Calculated properties

Compound, Method, Remark, Result, experiment
"InAs(100) (F4̄3m)/ZnGa₂O₄(100) (Fd3̄m) stack, fit 2", r2SCAN+rVV10 with HSE06 band edges, -, valence offset (film less substrate) 3.29 eV; conduction offset (film less substrate) -0.842 eV, -
Ag₂O₃(010) (Fdd2)/MgTe₂O₅(001) (Pbcn) stack, r2SCAN+rVV10 with HSE06 band edges, -, valence offset (film less substrate) -1.20 eV; conduction offset (film less substrate) -2.77 eV, -
"F-43m AgI(110) on P-4m2 HgCdTe2(100) [zincblende (110)], fit 2", r2SCAN+rVV10 with dielectric-dependent hybrid r2SCAN band edges, not checked against measurements, valence offset (film less substrate) -0.96 eV; conduction offset (film less substrate) 1.51 eV, -
LiB₃O₅(100) (Pna2₁)/BaSnO₃(110) (Pm3̄m) stack, r2SCAN+rVV10 with HSE06 band edges, -, valence offset (film less substrate) 0.0575 eV; conduction offset (film less substrate) 5.89 eV, -
TaBO₄(100) (I4₁/amd)/CoAsS(120) (Pca2₁) stack, r2SCAN+rVV10 with HSE06 band edges, -, valence offset (film less substrate) -2.89 eV; conduction offset (film less substrate) 0.62 eV, -
AlInAs₂(112) (P4̄m2) [zincblende (110)]/MgAl₂O₄(110) (Fd3̄m) stack, r2SCAN+rVV10 with HSE06 band edges, -, valence offset (film less substrate) 3.86 eV; conduction offset (film less substrate) -2.01 eV, -
InP(110) (F4̄3m)/MgTiO₃(101̄4) (R3̄) stack, r2SCAN+rVV10 with HSE06 band edges, -, valence offset (film less substrate) 3.12 eV; conduction offset (film less substrate) -0.77 eV, -
CdSe(110) (F4̄3m)/ZnTe(110) (F4̄3m) stack, r2SCAN+rVV10 with HSE06 band edges, -, valence offset (film less substrate) -0.82 eV, "the interface of ZnTe with CdSe: valence band offset 0.64 eV (ZnTe's edge is the higher, film)"
Si₂CN₄(100) (Aea2)/MgTe(101̄0) (P6₃mc) stack, r2SCAN+rVV10 with HSE06 band edges, -, valence offset (film less substrate) -2.29 eV; conduction offset (film less substrate) 0.368 eV, -
"CdSnAs₂(110) (I4̄2d)/CdZnTe₂(112) (P4̄m2) [zincblende (110)] stack, fit 2", hybrid DFT (HSE06), not checked against measurements, valence offset (film less substrate) 0.13 eV; conduction offset (film less substrate) -1.22 eV, -
"CaS(100) (Fm3̄m)/AlInAs₂(001) (P4̄m2) [zincblende (100)] stack, fit 2", r2SCAN+rVV10 with HSE06 band edges, -, valence offset (film less substrate) -1.88 eV; conduction offset (film less substrate) 0.119 eV, -
"CdSiAs₂(101) (I4̄2d)/AgInS₂(101) (I4̄2d) stack, fit 2", r2SCAN+rVV10 with dielectric-dependent hybrid r2SCAN band edges, this method missed its lab check, valence offset (film less substrate) 0.47 eV; conduction offset (film less substrate) 0.25 eV, -
I-42d CuInSe2(110) on F-43m BAs(110), r2SCAN+rVV10 with HSE06 band edges, -, valence offset (film less substrate) -0.442 eV; conduction offset (film less substrate) -1.45 eV, -
Cmcm CaSO4(010) on I4/mmm Ca2ZnN2(001), r2SCAN+rVV10 with HSE06 band edges, -, valence offset (film less substrate) -5.23 eV; conduction offset (film less substrate) 1.39 eV, -
ZrO₂(110) (Fm3̄m)/K₂PtS₂(001) (Immm) stack, r2SCAN+rVV10 with HSE06 band edges, -, valence offset (film less substrate) -2.13 eV; conduction offset (film less substrate) 0.466 eV, -
Cmcm Ta3N5(110) on Pnnm FeAs2(010), r2SCAN+rVV10 with HSE06 band edges, -, valence offset (film less substrate) -1.27 eV; conduction offset (film less substrate) -0.36 eV, -
Ag₂SiS₃(101̄) (P2₁/c)/MoSe₂(0001) (P6₃/mmc) stack, r2SCAN+rVV10 with HSE06 band edges, -, valence offset (film less substrate) -0.81 eV; conduction offset (film less substrate) 0.29 eV, -
Cmcm Ta3N5(001) on R-3m RbErS2(0001), r2SCAN+rVV10 with HSE06 band edges, 4f levels left out, valence offset (film less substrate) -1.93 eV; conduction offset (film less substrate) -2.86 eV, -
"InP(100) (F4̄3m)/InGaAs₂(001) (P4̄m2) [zincblende (100)] stack, fit 4", r2SCAN+rVV10 with HSE06 band edges, not checked against measurements, valence offset (film less substrate) -0.50 eV; conduction offset (film less substrate) 0.32 eV, -
Pnma LaAsTe(100) on Pmc21 AlInN2(010) [wurtzite (10-10)], r2SCAN+rVV10 with HSE06 band edges, -, valence offset (film less substrate) 1.67 eV; conduction offset (film less substrate) -0.387 eV, -
"I-42d ZnSiAs2(110) on P-4m2 InGaP2(112) [zincblende (110)], fit 3", r2SCAN+rVV10, not checked against measurements, valence offset (film less substrate) 0.23 eV; conduction offset (film less substrate) 0.17 eV, -
SrTiO₃(100) (Pm3̄m)/SnF₃(100) (Fm3̄m) stack, r2SCAN+rVV10 with HSE06 band edges, -, valence offset (film less substrate) 0.34 eV; conduction offset (film less substrate) -0.30 eV, -
KGa₃(112) (I4̄m2)/MgSe(100) (Fm3̄m) stack, r2SCAN+rVV10 with HSE06 band edges, -, valence offset (film less substrate) 1.84 eV; conduction offset (film less substrate) -0.182 eV, -
"ZnSnAs₂(100) (I4̄2d)/AlAs(100) (F4̄3m) stack, fit 2", hybrid DFT (HSE06), not checked against measurements, valence offset (film less substrate) 0.65 eV; conduction offset (film less substrate) -0.67 eV, -